Simulation summary

PET-OMat-S (machine-learned potential) gives Cu3FeSe2S2 in Cmm2 a cell volume V of 329.0 Å³ and a number of atoms in the cell of 16.

r2SCAN+U predicts that Ruddlesden-Popper Sr3Fe2O6 has a volume of the conventional unit cell of 304.3 Å³ and a number of formula units Z of 2.

SevenNet-l3i5 (machine-learned potential) gives the Ta-Ti-Zn compound TaTiZn4 in Pmmm a unit cell volume of 93.15 Å³, a number of formula units Z of 1 and a volume per atom of 15.52 Å³.

HSE06 gives the cesium iron oxide CsFeO2 in Pca2_1 a cell volume of 597.4 Å³, a number of formula units Z of 8 and a volume per atom of 18.67 Å³.

PBEsol gives Na6GeS in P-6m2 a volume of the unit cell (8 atoms) of 201.6 Å³ and a volume per atom of 25.20 Å³.

rMS-RPBEl gives the lithium tantalum ruthenium germanide LiTaRuGe in F-43m a conventional cell volume (16 atoms) of 224.2 Å³.

SevenNet-l3i5 (machine-learned potential) gives SnCSi in Imm2 a unit cell volume (Z = 4) of 207.0 Å³.

RPBE+D3 gives 3R-gallium selenide a cell volume (hexagonal axes) of 305.2 Å³ and a number of formula units Z of 6.

PBEsol gives Pb4HgSeTe4 in I4/mmm a cell volume V (20 atoms) of 633.5 Å³ and a volume per atom of 31.68 Å³.

PBEsol gives the cesium tin lead antimonide Cs2SnPbSb2 in Pm a volume of the conventional unit cell of 244.0 Å³, a number of formula units Z of 1 and a volume per atom of 40.66 Å³.

r²SCAN gives Sr4Fe3CrO8 in P4/mmm a cell volume (16 atoms) of 218.7 Å³.

r²SCAN gives Al2Si2O7 in P-1 a unit cell volume (11 atoms) of 114.6 Å³ and a volume per atom of 10.42 Å³.